Calculated properties

SrMg$_2$Bi$_2$ intermetallic (P-3m1, No. 164); r2SCAN; net spin moment 0.00 μB per atom
Cr$_3$Pt$_{13}$ intermetallic (Amm2, No. 38), on the lattice of Cr3Ir13; HSE06; net spin moment 0.57 μB per atom
CaFe$_2$Al$_3$ intermetallic (Cmcm, No. 63); r2SCAN; net spin moment 0.00 μB per atom
manganese tin antimonide (Mn$_4$SnSb$_3$) (P-6m2, No. 187), spins parallel; LDA; net spin moment 1.21 μB per atom
TaCrIr2 (I4/mmm); r2SCAN; net spin moment 0.00 μB per atom
Np2AsH2Se (P-3m1); r2SCAN; net spin moment 1.17 μB per atom
Cr6TcOs (Pm-3); r2SCAN; net spin moment 0.00 μB per atom
iron rhodium silicide (Fe$_3$Rh$_3$Si$_2$) (Pmmm, No. 47); r2SCAN; net spin moment 1.29 μB per atom
La7Ti4OsO21 (P3c1); r²SCAN+U; net spin moment 0.00 μB per atom
Eu2SiS4 (P21/m); r2SCAN; net spin moment 2.00 μB per atom
ScNi$_{15}$Zn$_4$ intermetallic (P4/mmm, No. 123); r2SCAN; net spin moment 0.33 μB per atom
Au$_4$Cd$_2$In intermetallic (I4/mmm, No. 139); r2SCAN; net spin moment 0.00 μB per atom